Computed values

SrPd2Ge (R-3m)
functional: r²SCAN
bulk resistivity times mean free path along the axis where the product is largest: 64.3 ×10⁻¹⁶ Ω m²

Mg2In5 (P4/mbm)
functional: r²SCAN
bulk resistivity times mean free path along the axis where the product is largest: 11.1 ×10⁻¹⁶ Ω m²

Ag6Cu3F14 (P1)
functional: r2SCAN+U
bulk resistivity times mean free path along the axis where the product is largest: 848 ×10⁻¹⁶ Ω m²
current spin polarisation P: -100 %

Nd3NiGa10 (Pmmm)
functional: r²SCAN
bulk resistivity times mean free path along the axis where the product is largest: 68.8 ×10⁻¹⁶ Ω m²

Sr3Y3ScTe8 (R-3m)
functional: r2SCAN+rVV10
bulk resistivity times mean free path along the axis where the product is largest: 41.6 ×10⁻¹⁶ Ω m²

Ti3NbCo (C2/m)
functional: r²SCAN
bulk resistivity times mean free path along the axis where the product is largest: 22.6 ×10⁻¹⁶ Ω m²
current spin polarisation P: -8 %

Ca2Ni3Ge2 (C2/m)
functional: r²SCAN
bulk resistivity times mean free path along the axis where the product is largest: 111 ×10⁻¹⁶ Ω m²

LaY14Sc (P4/mmm)
functional: r²SCAN
bulk resistivity times mean free path along the axis where the product is largest: 23.0 ×10⁻¹⁶ Ω m²
current spin polarisation P: 2 %

Zr6MnCu (I4/mmm)
functional: r²SCAN
bulk resistivity times mean free path along the axis where the product is largest: 19.2 ×10⁻¹⁶ Ω m²
current spin polarisation P: -1 %

Ca2TaIr3 (P6_3/mmc)
functional: r²SCAN
bulk resistivity times mean free path along the axis where the product is largest: 20.5 ×10⁻¹⁶ Ω m²

Ti6Ge2Si (P-62m)
functional: r²SCAN
bulk resistivity times mean free path along the axis where the product is largest: 60.7 ×10⁻¹⁶ Ω m²

Pd6Au5In (Immm)
functional: r²SCAN
bulk resistivity times mean free path along the axis where the product is largest: 14.8 ×10⁻¹⁶ Ω m²

Ni6ZnAl (P4/mmm)
functional: r²SCAN
bulk resistivity times mean free path along the axis where the product is largest: 10.4 ×10⁻¹⁶ Ω m²
current spin polarisation P: 4 %

Ca2CoNi3Ge4 (P-4m2)
functional: r²SCAN
bulk resistivity times mean free path along the axis where the product is largest: 31.7 ×10⁻¹⁶ Ω m²

FeCo7Ni2 (P-1)
functional: r²SCAN
bulk resistivity times mean free path along the axis where the product is largest: 9.16 ×10⁻¹⁶ Ω m²
current spin polarisation P: 76 %

HfAuZn (P-62m)
functional: r²SCAN
bulk resistivity times mean free path along the axis where the product is largest: 742 ×10⁻¹⁶ Ω m²